| Formula | Symmetry | Functional | Result |
|---|---|---|---|
| antifluorite Na2O | - | DFT-r2SCAN | volume of the conventional unit cell (Z = 4) 167.7 Å³ |
| Y2Cu3Ga | Cm | DFT-PBEsol | volume of the conventional unit cell (12 atoms) 212.3 Å³ |
| ZrVSb | #139 | DFT-HSE06 | volume of the conventional unit cell 229.8 Å³; number of atoms in the cell 12 |
| Zr2SnC MAX phase | - | r2SCAN+D4 | volume of the conventional unit cell 143.7 Å³; number of atoms in the cell 8 |
| Lu3Mn2O7 | I4/mmm | PBE+U | volume of the conventional unit cell (24 atoms) 291.1 Å³ |
| NaAlP2S6 | C2 | PET-MAD-S 1.6+D3(BJ) (machine-learned potential) | volume of the conventional unit cell (20 atoms) 412.4 Å³ |
| Li3Zn | #123 | DFT-PBEsol | volume of the conventional unit cell 67.01 Å³; number of formula units Z 1 |
| orthorhombic-I ZrO2 | - | DFT-r2SCAN | volume of the conventional unit cell (Z = 8) 271.6 Å³ |